Simulation summary

B2 RhGa in Pm-3m / HSE06 / volume of the unit cell: 26.96 Å³ / number of atoms in the cell: 2
MgZrZnSn in No. 2 / GAM / volume of the unit cell: 79.45 Å³ / number of atoms in the cell: 4
Ca3IrC4 in C2/m / r2SCAN / volume of the unit cell (16 atoms): 258.1 Å³
TaSiC2 in No. 160 / PBEsol / volume of the unit cell (hexagonal axes): 146.0 Å³ / number of formula units Z: 3
LiSr2TaN3F in No. 61 / r2SCAN / volume of the unit cell: 959.4 Å³ / number of atoms in the cell: 64
Li2Sn3Br8 in No. 12 / r²SCAN+rVV10 / volume of the unit cell (Z = 2): 817.4 Å³ / volume per atom: 31.44 Å³
lonsdaleite (C) in No. 194 / PBE / volume of the unit cell: 22.94 Å³ / number of atoms in the cell: 4
Mg2TiPd8 in No. 12 / r2SCAN / volume of the unit cell: 334.0 Å³ / number of atoms in the cell: 22 / volume per atom: 15.18 Å³
AgSbS2 in Pnma / HSE06+D3 / volume of the unit cell (Z = 4): 372.2 Å³
In4B4As3P5 in No. 25 / PBEsol / volume of the unit cell: 294.9 Å³ / number of atoms in the cell: 16 / volume per atom: 18.43 Å³
RhCu2Sn in C2/m / MACE-MPA-0 (machine-learned potential) / volume of the unit cell: 116.8 Å³ / number of atoms in the cell: 8 / volume per atom: 14.60 Å³
SnGe2 in P-3m1 / PET-OMat-S (machine-learned potential) / volume of the unit cell (6 atoms): 168.3 Å³